Hf2WS2Se4 (No. 156); r2SCAN+D3(BJ); unit cell volume 207.1 Å³; number of formula units Z 1
BaBi2O4 (C2/m); r2SCAN+D3(BJ); unit cell volume (Z = 4) 530.7 Å³
BaSn3 (No. 194); PBEsol; unit cell volume 244.2 Å³; number of atoms in the cell 8
C5N4 (R3c); PET-OMat-S+D3(BJ) (machine-learned potential); unit cell volume (hexagonal axes, 54 atoms) 786.9 Å³; volume per atom 14.57 Å³
BaCd2Te3 (Pmn21); r2SCAN+rVV10; unit cell volume 454.1 Å³; number of atoms in the cell 12
BaCaNiSbO6 (No. 216); HSE12; unit cell volume 479.5 Å³; number of atoms in the cell 40
Sr6Hg4Sn3Ge (No. 5); PBEsol; unit cell volume 867.9 Å³; number of atoms in the cell 28
tin selenide (No. 194); r2SCAN+rVV10; unit cell volume 108.5 Å³; number of atoms in the cell 4
Zr2SnS2Se4 (No. 156); r2SCAN+rVV10; unit cell volume 223.5 Å³; number of atoms in the cell 9
β-cristobalite silica (No. 227); PBE; unit cell volume 415.2 Å³; number of atoms in the cell 24
Cs2AgRhH6 (P-3m1); HSE06; unit cell volume 185.3 Å³; number of formula units Z 1
Y4CoSi2 (Pnma); r²SCAN; unit cell volume (56 atoms) 1305 Å³; volume per atom 23.30 Å³
Ni4BC (No. 97); PBEsol; unit cell volume 100.9 Å³; number of formula units Z 2
silver tantalate (No. 221); LDA; unit cell volume 60.59 Å³; number of atoms in the cell 5
ordered Hf0.5Ti0.5O2 (No. 119); LDA+U; unit cell volume (12 atoms) 149.0 Å³; volume per atom 12.42 Å³
HfZr2MoN4 (No. 5); MACE-MPA-0 (machine-learned potential); unit cell volume (32 atoms) 374.1 Å³; volume per atom 11.69 Å³